Calculated properties

| Crystal | Space group | Method | Bandwidth of hyperbolic dispersion [eV] | Mean ε2 over 800–2500 nm (interband only, no Drude term) |
|---|---|---|---|---|
| ordered ScMg₀.₅Zn₀.₅ | P4/mmm | r2SCAN | 0.00 | 33 |
| SrPd₄Sn₂ | I4/mcm | r2SCAN | 0.00 | 32 |
| LaNiCuGaSn | P4/nmm | r2SCAN | 0.00 | 39 |
| NbVNi | Imma | r2SCAN | 0.00 | 58 |
| YSc₄Ni₅ | P4/mmm | r2SCAN | 0.00 | 21 |
| La₆GaAl₂ | Immm | r2SCAN | 0.00 | 44 |
| Fe₂CoNi₃ | Cmmm | r2SCAN | 0.00 | 22 |
| Sc₅Pt₄Au | P4/mmm | r2SCAN | 0.00 | 13 |
| Ag₅ZnAl₆ | Cmmm | r2SCAN | 0.00 | 53 |
| SrAu₃Ge₂ | C2/m | r2SCAN | 0.00 | 31 |
| La₃Zn₃Al | C2/m | r2SCAN | 0.00 | 47 |
| Mg₂Ag₂Bi | P4/mbm | r2SCAN | 0.00 | 41 |
| Ca8AuGa2 | C2/m | r2SCAN | 0.00 | 34 |
| ZrPd5Al4 | P4/mmm | r2SCAN | 0.00 | 23 |
| Sc₅HfIr₆ | Immm | r2SCAN | 0.00 | 33 |
| LaPt₂Al₃ | P6/mmm | r2SCAN | 0.00 | 19 |
| CaNi₂Ga₂ | I4/mmm | r2SCAN | 0.00 | 31 |
| Ca3Pd3In | Cmcm | r2SCAN | 0.00 | 39 |
| Sr2Pt3AuAl4 | P-4m2 | r2SCAN | 0.00 | 45 |
| LaRhZn | P6̄2m | r2SCAN | 0.00 | 44 |
| Mg3Rh2Ga4 | C2/m | r2SCAN | 0.00 | 21 |
| Ca2LaNi6Zn9 | P6/mmm | r2SCAN | 0.00 | 34 |
| LaAu3Zn9 | C2/m | r2SCAN | 0.00 | 60 |
| Ni₅Sb | Cmmm | r2SCAN | 0.00 | 49 |
| Mg₂AuIn₂ | I4/mmm | r2SCAN | 0.00 | 52 |
| La3Co2 | R-3c | r2SCAN | 0.00 | 40 |
| LaY₃Au₂ | Pmc2₁ | r2SCAN | 0.00 | 31 |
| YPdPt2Ge2 | P-3m1 | r2SCAN | 0.00 | 31 |
| Sr₃Ni₄Si₄ | Immm | r2SCAN | 0.00 | 32 |
| BaAg₂ZnIn | Imm2 | r2SCAN | 0.00 | 37 |
| MgIrGa₃ | P2₁/m | r2SCAN | 0.00 | 41 |
| BaAu₂Bi₂ | I4/mmm | r2SCAN+rVV10 | 0.95 | 13 |